formula & space group & system & method & work function [eV] \\
\hline
(100)-oriented ZrAu surface & No. 123 & - & r2SCAN+rVV10 & 4.23 \\
CaZnGe & P-6m2 & (10-11) surface, ending in Ca over half a plane of Zn and ZnGe & DFT (r2SCAN) & 3.13 \\
(101)-oriented TmCr4Al8 surface & No. 139 & TmCr2Al2 termination above Al & DFT (r2SCAN) & 3.95 \\
(120)-oriented KFe4N4 surface & No. 87 & - & DFT (r2SCAN) & 3.05 \\
(100)-oriented Ca2Pt2In surface & No. 15 & 9.7 Å film & optB88-vdW & 3.44 \\
(10-10)-oriented Nb2AlC MAX phase surface & - & half a plane of C termination above Nb2Al & DFT (r2SCAN) & 4.55 \\
(100)-oriented PdGe2 surface & No. 225 & half a plane of Pd termination above 2 Ge & DFT (r2SCAN) & 4.86 \\
(010)-oriented YNbN2 surface & No. 62 & 6.5 Å film & DFT (LDA) & 2.80 \\
(121)-oriented perovskite CaFeO3 surface & No. 62 & - & DFT (r2SCAN) & 5.82 \\
(001)-oriented IrCo8 surface & No. 139 & 5.3 Å film & DFT (PBEsol) & 4.95 \\
(0001)-oriented HfZrAu2Ga2 surface & No. 187 & half a plane of Zr termination above Ga & DFT (r2SCAN) & 3.03 \\
(001)-oriented La3Ni2B2N3 surface & No. 139 & LaN termination above LaN and B & DFT (r2SCAN) & 1.71 \\